DFT results

Compound & Space group & System & Method & Relative contribution of polar optical phonons to electron scattering in the pure crystal at 600 K [%] & Electron POP scattering rate at 600 K (undoped crystal) [per ps] & AMSET n-type conductivity at 600 K for n = 10¹⁹ cm⁻³ [S/cm] & AMSET-predicted Seebeck coefficient α at 600 K for 10¹⁹ cm⁻³ electron doping [μV/K] \\
\hline
SnAl₂MgSb₄ & I-4 & temperature: 600, bands: hse06, carriers: electrons, doping: 19 & AMSET without the carriers' screening of phonons (r2SCAN's bands fitted to HSE06's, with spin-orbit coupling) & 88 & 15.6 & 456 & -250 \\